Ag1 Cd1 O4 P1 (Cmcm, no. 63) | PET-OMAD-S (machine-learned potential) | volume of the unit cell: 346.6 Å³ | number of atoms in the cell: 28
Lu(CH3ON)2(HCO2)3 (C2, no. 5) | r²SCAN | volume of the unit cell (Z = 2): 479.0 Å³
Pb1 Pu3 Rb3 S8 (R-3m, no. 166) | r2SCAN+rVV10 | volume of the unit cell (hexagonal axes): 1324 Å³ | number of formula units Z: 3
Fe1 Hf2 Ir1 (P4/mmm, no. 123) | PBEsol | volume of the unit cell: 64.49 Å³ | number of atoms in the cell: 4 | volume per atom: 16.12 Å³
CaTaPd4P4 (C2/m) | r²SCAN | volume of the unit cell: 333.0 Å³ | number of atoms in the cell: 20 | volume per atom: 16.65 Å³
Co3 Ni1 Rh2 (C2/m, no. 12) | SevenNet-l3i5 (machine-learned potential) | volume of the unit cell: 146.2 Å³ | number of formula units Z: 2
SiO2 (P1) | PBEsol | volume of the unit cell (12 atoms): 206.4 Å³ | volume per atom: 17.20 Å³
Co1 La2 Si1 (R3m, no. 160) | r2SCAN+rVV10 | volume of the unit cell (hexagonal axes): 323.5 Å³ | number of formula units Z: 3
Br8 Cs1 Tl2 W1 (P2/m, no. 10) | r2SCAN+U+rVV10 | volume of the unit cell (Z = 1): 406.2 Å³ | volume per atom: 33.85 Å³
As2 Be3 H3 Sb1 Sr3 (R3, no. 146) | HISS+SOC | volume of the unit cell (hexagonal axes, Z = 3): 615.6 Å³
La4 Pd1 Zn1 (P4/mcc, no. 124) | PBEsol | volume of the unit cell (Z = 2): 330.5 Å³ | volume per atom: 27.54 Å³
Al2 I2 P2 Zn1 (Fmm2, no. 42) | PBE+D3(BJ) | volume of the unit cell (Z = 4): 744.2 Å³
Al3 As2 In1 P2 (R3m, no. 160) | AM05 | volume of the unit cell (hexagonal axes): 550.7 Å³ | number of formula units Z: 3
antimony selenide (Pnma, no. 62) | PBE+D3(BJ) | volume of the unit cell (Z = 4): 528.0 Å³ | volume per atom: 26.40 Å³
Cd1 Mg1 S2 (P1, no. 1) | r²SCAN | volume of the unit cell: 186.8 Å³ | number of formula units Z: 2
WMoS2Se2 (P3m1) | GFN1-xTB (tight binding) | volume of the unit cell (6 atoms): 109.9 Å³